Calculated properties

* Sr₆LaCuNi₄Te₄O₂₄ (P1̄): r2SCAN+U unit cell volume (Z = 2) 1005 Å³
* K2SI3Br3 (Fmm2): PBEsol unit cell volume (Z = 4) 1200 Å³
* Ga3AlSbAs3 (P3m1): SCAN+rVV10 unit cell volume 192.4 Å³, number of atoms in the cell 8
* SiSe (silicon monoselenide) (Pnma): optB86b-vdW unit cell volume 166.3 Å³, number of formula units Z 4, volume per atom 20.79 Å³
* CuCoAuSe₃ (P2₁/c): r2SCAN+rVV10 unit cell volume 1272 Å³, number of atoms in the cell 72
* Zr₂PdAu (P4/mmm): r2SCAN unit cell volume 75.36 Å³, number of formula units Z 1, volume per atom 18.84 Å³
* CaV2O6 (C2/m): r2SCAN unit cell volume (Z = 2) 255.7 Å³
* TiSnO4 (P21212): r2SCAN unit cell volume (Z = 2) 132.5 Å³, volume per atom 11.04 Å³
* Ti2Cr2C3 (C2/m): CHGNet 0.3.0 (machine-learned potential) unit cell volume (Z = 2) 147.5 Å³, volume per atom 10.54 Å³
* ZnCdSe₂ (Pmc2₁): r2SCAN unit cell volume 205.2 Å³, number of formula units Z 2
* AgCu₇ (P4/mmm): AM05 unit cell volume (8 atoms) 96.40 Å³
* ScMnGe (P6̄2m): r2SCAN unit cell volume 155.3 Å³, number of atoms in the cell 9, volume per atom 17.26 Å³
* SrAcMnFeO₆ (P4/nmm): r2SCAN+U unit cell volume (Z = 2) 238.2 Å³
* Sn₃SiO₈ (C2): r2SCAN unit cell volume (24 atoms) 306.9 Å³
* Zr₄Ti₂C₃Sb₃ (C2/c): r2SCAN unit cell volume (48 atoms) 817.0 Å³
* NbZrTa2Si2 (I4mm): r2SCAN+SOC unit cell volume (Z = 2) 208.8 Å³
* LiTl (Pm-3m): r2SCAN+SOC unit cell volume (2 atoms) 40.40 Å³, volume per atom 20.20 Å³
* Hf₄Zr₃C₃N₄ (I4mm): PBE unit cell volume 343.1 Å³, number of formula units Z 2, volume per atom 12.25 Å³
* double perovskite Ba₂CoMoO₆: RPBE unit cell volume 551.8 Å³, number of formula units Z 4
* ZnF₂ (zinc(II) fluoride) (I4/m): r2SCAN unit cell volume 340.6 Å³, number of formula units Z 8
* TaMn2Pt9 (P4/mmm): r2SCAN unit cell volume 182.6 Å³, number of atoms in the cell 12
* LuSbTe (I4/mmm): mBEEF unit cell volume 317.7 Å³, number of atoms in the cell 12
* fluorite-type niobium dihydride (Fm3̄m): PBE unit cell volume 94.57 Å³, number of atoms in the cell 12
* Ta7Ir6 (R-3m): r2SCAN unit cell volume (hexagonal axes, Z = 3) 639.6 Å³, volume per atom 16.40 Å³